Simulation summary

When a freestanding sheet of I-Cu2WS4 (1 layer thick) is calculated with PBE+D3(BJ), the energy of cleavage is 0.4 J/m².
When a freestanding sheet of Br1 In1 O1 [Pmmn] (2L) is calculated with PET-OMat-S+D3(BJ) (machine-learned potential), the energy of cleavage is 0.2 J/m².
When a freestanding sheet of 4H-CdI2 (2L) is calculated with DFT (LDA), the energy of cleavage is 0.1 J/m².
We ran MACE-MPA-0+D3(BJ) (machine-learned potential) on a freestanding sheet of S1 Se1 Sn1 [P3m1] (1 layer thick) and found that its energy of cleavage is 0.4 J/m².
We ran DFT (LDA) on a freestanding sheet of Mg1 O2 Pb1 [P4mm] (4L) and found that its energy of cleavage is 0.3 J/m².
When a sheet of ZrSeTe [P3m1] (2 layers) is calculated with DFT (LDA), the energy of cleavage is 0.3 J/m².
When a freestanding sheet of Ga1 Se1 [P-6m2] (4L) is calculated with MACE-MPA-0+D3(BJ) (machine-learned potential), the energy of cleavage is 0.3 J/m².
When a sheet of CaCdBr4 [P2/m] (1 layer) is calculated with PET-OMat-S+D3(BJ) (machine-learned potential), the energy of cleavage is 0.2 J/m².
When a freestanding sheet of Hf2 S3 Se3 [Pm] (1 layer thick) is calculated with PBE+D3(BJ), the energy of cleavage is 0.4 J/m².
When a sheet of VGe2As [R3m] (1 layer) is calculated with rev-vdW-DF2, the energy of cleavage is 0.7 J/m².
We ran r2SCAN+rVV10 on a freestanding sheet of S8 Sn1 Zr3 [P-3m1] (3L) and found that its energy of cleavage is 0.3 J/m².
We ran PBE+D3(BJ) on a freestanding sheet of Ce1 O1 S1 [P3m1] (2L) and found that its energy of cleavage is 0.5 J/m².